Calculated properties

[r2SCAN with HSE06 band edges] TaW/ZrO2 (remark: a learned potential made the glass; doubtful): hole injection barrier = 3.944 eV
[r2SCAN] orthorhombic intermetallic Y2Pd3Ga5 (Ibam): electronic DOS at the Fermi energy = 0.45 per eV per atom
[HSE06] Ni2CrO2(BO3) (Pbam): calculated Eg (direct) = 4.62 eV
[r2SCAN + SOC] hexagonal CaGa2P2 (calcium gallium phosphide) (P6_3/mmc), hole carriers (remark: The undoped crystal's own electrons and holes change the coefficient by 10 μV/K or more up to 10¹⁸ per cm³ at 600 K and up to 10¹⁹ at 900 K, and the second set's often at heavier doping and lower temperature too. Those values hang on the gap, and on giving electrons and holes the same relaxation time. r2SCAN usually makes a gap too narrow. HSE06 gives these bands a gap of 0.76 eV): Seebeck coefficient at 900 K and a carrier concentration of 1e+18 cm⁻³ = 41 μV K⁻¹, Seebeck coefficient at 900 K and a carrier concentration of 1e+19 cm⁻³ = 203 μV K⁻¹, Seebeck coefficient at 900 K and a carrier concentration of 1e+20 cm⁻³ = 104 μV K⁻¹
[r2SCAN+D3(BJ)] Sc2Sb2S3Se3 (R3m), Cl substituting for S (site 1 of 3), 1 in 12: lattice constant a = 3.864 Å, lattice constant c = 55.84 Å, ⟨d⟩ from the doped site to its 3 NNs = 2.655 Å, change in average atomic volume = 0.106 %
[M05] rhombohedral Y3Ag4InO8 (yttrium silver indium oxide) (R-3m): calculated lowest direct band-gap energy E_dir = 4.320 eV
[r2SCAN] PdCuIn4 (I422): Pd 4d partial density of states at the Fermi level per eV per Pd atom = 0.20, Cu 3d partial density of states at the Fermi level per eV per Cu atom = 0.093, In 5s partial density of states at the Fermi level per eV per In atom = 0.11, In 5p partial density of states at the Fermi level per eV per In atom = 0.34
[r2SCAN] monoclinic RbVO2(SO4)·3H2O (P2_1): 4p orbital population per Rb atom (occupied states) = 6.0, occupied Rb 4p band center relative to the valence band maximum = -7.63 eV, 3d orbital population per V atom (occupied states) = 2.9, occupied V 3d band center relative to the valence band maximum = -2.63 eV, 1s orbital population per H atom (occupied states) = 0.4, occupied H 1s band center relative to the valence band maximum = -6.45 eV